Task: estimate the r²SCAN result for Ca2Ni3Ga (P63/mmc).
Answer: ratio of absorption cross-section to particle volume for a small sphere suspended in water at wavelengths of 400 to 700 nm 21 μm²/μm³ and ratio of absorption cross-section to particle volume for a small sphere suspended in water at wavelengths of 700 to 1350 nm 5.2 μm²/μm³

Task: estimate the r2SCAN+rVV10 result for USb2O6 (No. 12).
Answer: net magnetic moment μ 0.00 μ_B/atom

Q: What does PBEsol+DMFT give for Nb2W (No. 139)?
A: The maximum long-time d-shell magnetic moment in the paramagnetic phase is 0.080 μB, the largest unscreened (instantaneous) d-shell local moment is 1.723 μB and the quasiparticle mass enhancement factor m*/mb is 1.067.

Q: What does PET-MAD-S 1.6 (machine-learned potential) give for HgInPTe (No. 160) (at the lattice parameters of HgInPSe)?
A: The frequency of the lowest Γ-point optical mode (negative values denote imaginary frequencies) is 13.05 cm⁻¹.